| Crystal | Space group | Functional | m$_{net}$ per magnetic atom (spins free to rotate) [μ_B] |
|---|---|---|---|
| NiAl$_2$(P$_2$S$_6$)S$_2$ | C2/m | r2SCAN+rVV10 | 0.00 |